{"formula": "(100) BC8 silicon surface", "case": "Si-terminated, with Si beneath", "xc": "r²SCAN", "vacuum work function [eV]": 4.98, "experimental value": "Si (Fd-3m): work function 4.85 eV (single crystal, (100) face, n-type)"}
{"formula": "Ti5TaIr2", "sg": "P-4m2", "case": "neutral Ti-on-Ta antisite, 32-atom cell", "xc": "rev-vdW-DF2", "density of states N(E) averaged over approximately E_F ± 0.4 eV [states/eV per atom]": 1.240}
{"formula": "sodium hexathiohypodiphosphate (Na4P2S6)", "sg": "C2/m, monoclinic", "case": "mobile electrons", "xc": "HSE06+SOC", "thermoelectric power at 300 K and a carrier density of 1e+18 cm⁻³ [μV/K]": -449, "thermoelectric power at 300 K and a carrier density of 1e+19 cm⁻³ [μV/K]": -256, "thermoelectric power at 300 K and a carrier density of 1e+20 cm⁻³ [μV/K]": -101, "thermoelectric power at 300 K and a carrier density of 1e+21 cm⁻³ [μV/K]": -36}
{"formula": "Ca2Au2In3Al", "sg": "Cm", "xc": "r²SCAN", "unscreened intraband plasma energy [eV]": 4.49, "smallest principal Drude plasma energy ħω_p [eV]": 4.00, "lowest plasmon energy [eV]": 11.76, "−ε_1/ε_2 at 633 nm": 0.07, "opaque-surface solar absorptance α_sol [%]": 40, "visible light transmittance of a 10 nm film [%]": 20}
{"formula": "In2TiTa2S6", "sg": "C2/m, monoclinic", "xc": "r²SCAN", "In 5s PDOS at E_F (states/eV/In atom)": 0.072, "In 5p PDOS at E_F (states/eV/In atom)": 0.22, "Ti 3d PDOS at E_F (states/eV/Ti atom)": 1.17, "Ta 5d PDOS at E_F (states/eV/Ta atom)": 0.62, "S 3p PDOS at E_F (states/eV/S atom)": 0.093}
{"formula": "Ruddlesden–Popper gadolinium titanium oxysulfide", "xc": "r²SCAN", "Curie-Weiss temperature θ_CW [K]": -8.6}
{"formula": "BaAg5Cd", "sg": "I-4m2, tetragonal", "xc": "r²SCAN", "unscreened intraband plasma energy [eV]": 4.80, "smallest principal Drude plasma energy ħω_p [eV]": 4.03, "lowest plasmon energy [eV]": 7.27, "−ε_1/ε_2 at 633 nm": 1.4, "opaque-surface solar absorptance α_sol [%]": 29, "visible light transmittance of a 10 nm film [%]": 40}
{"formula": "Rh2Pt3", "sg": "I4/mmm, tetragonal", "xc": "r²SCAN", "EFG V_zz (Rh) [×10²¹ V/m²]": -0.94, "asymmetry parameter η of the Rh EFG tensor": 0.00}
{"formula": "(001) Ba2MoO5 surface", "sg": "P1, triclinic", "case": "O-terminated, with MoO beneath, from the bulk band edges", "xc": "r²SCAN", "surface electron affinity (EA) [eV]": 3.42}
{"formula": "(10-11) RbGdSe2 surface", "sg": "R-3m, rhombohedral", "case": "terminated by a half-occupied layer of Rb, with Se beneath, from the bulk band edges", "xc": "HSE06", "VBM depth below vacuum [eV]": 4.71}
{"formula": "La2Ir4Ge3As", "sg": "P-4m2, tetragonal", "xc": "r²SCAN", "EFG V_zz (La) [×10²¹ V/m²]": -3.01, "asymmetry parameter η of the La EFG tensor": 0.94, "magnitude of the La quadrupole coupling constant [MHz]": 15.0, "frequency of the uppermost La NQR line [MHz]": 2.90, "EFG V_zz (As) [×10²¹ V/m²]": -6.08, "asymmetry parameter η of the As EFG tensor": 0.00}
{"formula": "FeRh4Pt", "sg": "P4/mmm", "xc": "r²SCAN", "shear modulus [GPa]": 126, "modulus of elasticity in tension [GPa]": 323, "ν": 0.29, "density [g/cm^3]": 13.3, "B [GPa]": 253, "universal elastic anisotropy index": 0.39}